DFT results

crystal & theory & electron density of states mass [m_e] & effective density of conduction states at 300 K [per cm³] & distance to the next conduction band of its spin [eV] & distance to the conduction bottom of the other spin [eV] & hole density of states mass [m_e] & effective density of valence states at 300 K [per cm³] \\
\hline
Tutton salt Cs₂Cu(SO₄)₂·6H₂O & r²SCAN & 15 & 1.4e+21 & 0.00 & 3.13 & 14 & 1.3e+21 \\